DFT results

MACE-MPA-0 (machine-learned potential) run on CsHg2P (space group I41/amd) (remark: doubtful: it relaxed to a cell whose proportions differ from the given one's by over 8%) finished: unit cell volume (Z = 4) = 758.7 Å³
DFT-r2SCAN run on Pb3CdTe4 (space group Pmmm) finished: unit cell volume = 265.5 Å³, number of formula units Z = 1, volume per atom = 33.18 Å³
DFT-HSE06 run on InGaAsP (space group R3m) finished: unit cell volume (hexagonal axes) = 291.8 Å³, number of formula units Z = 3
DFT-r2SCAN run on PbTiF6 (space group R-3m) finished: unit cell volume (hexagonal axes) = 317.5 Å³, number of formula units Z = 3